Simulation summary

γ-CuI (F-43m) | PBEsol | cell volume (8 atoms) 213.3 Å³
InGa4AlN6 (P3) | PET-OMAD-S (machine-learned potential) | unit-cell volume 141.9 Å³ | number of atoms in the cell 12
HfTiGe2Si2 (C2, #5) | r2SCAN | unit cell volume (12 atoms) 190.7 Å³
EuCuScS3 (Cmcm, #63) | r2SCAN | conventional cell volume 468.2 Å³ | number of atoms in the cell 24
MoRu2Al (Fm-3m) | AM05 | cell volume 222.7 Å³ | number of formula units Z 4
L12 YIn3 | SevenNet-0 (machine-learned potential) | unit cell volume (4 atoms) 100.9 Å³ | volume per atom 25.22 Å³
Ta3Ir4Al (P4/mmm, #123) | r2SCAN | unit cell volume 121.8 Å³ | number of atoms in the cell 8 | volume per atom 15.22 Å³
D023 zirconium trialuminide | r2SCAN | cell volume (16 atoms) 275.7 Å³ | volume per atom 17.23 Å³
Pb3SnSe4 (P4/mmm, #123) | r2SCAN+rVV10 | unit cell volume (Z = 1) 227.5 Å³ | volume per atom 28.44 Å³
Mn2CoSb (Cmcm, #63) | r2SCAN | volume of the unit cell 253.0 Å³ | number of formula units Z 4
Sm4Fe3GeO12 (R-3, #148) | HSE06 | unit cell volume (hexagonal axes, 60 atoms) 689.4 Å³
La2GaGe2 (Immm) | r2SCAN | cell volume V (Z = 2) 248.7 Å³